Calculated properties

| formula | symmetry | method | first-step weight loss due to H2 release [%] |
|---|---|---|---|
| CaHf(BH4)6 | Fm-3 | r²SCANh | 4.98 |